Simulation summary

* ordered Sn0.25Si0.75 [Fmm2]: LAK calculated VBM–CBM gap 0.62 eV
* lithium metaplumbate (Li2PbO3) [C2/m]: HSE06 calculated VBM–CBM gap 2.96 eV
* ordered In0.25Ga0.25Al0.5N [P-42m], -0.8% [001] uniaxial strain: HSE06@PBE calculated VBM–CBM gap 3.14 eV
* Ni1 Se5 Ta2 [C2/c]: r2SCAN+rVV10 calculated VBM–CBM gap 0.00 eV
* Ca2SO [P4/mmm]: HSE06+D3(BJ) calculated VBM–CBM gap 3.54 eV
* caesium metavanadate (CsVO3) [Pbcm]: HSE06 calculated VBM–CBM gap 4.71 eV [measured: optical gap = 3.4 eV (absorption edge, approximate)]
* hexagonal Na3P [P63/mmc], +2% biaxial strain in the (0001) plane: HSE06@PBE calculated VBM–CBM gap 1.07 eV
* hexagonal-diamond germanium: HSE06 calculated VBM–CBM gap 0.42 eV